DFT results

r2SCAN meta-GGA run on rhombohedral Lu3Pd4 (R-3) finished: abs. cross section per particle volume (small sphere in water, 400–700 nm) = 24 μm²/μm³, abs. cross section per particle volume (small sphere in water, 700–1350 nm) = 5.1 μm²/μm³
r2SCAN meta-GGA run on tetragonal Nb2FePtSn2 (I-42d) finished: largest phonon frequency in the Brillouin zone = 312 cm⁻¹, maximum ωLO(Γ) = 312 cm⁻¹, average phonon frequency = 178 cm⁻¹, Debye temperature from the first moment of the phonon density of states = 341 K, widest phononic band gap = 0 cm⁻¹, zero-point vibrational energy = 33.0 meV atom⁻¹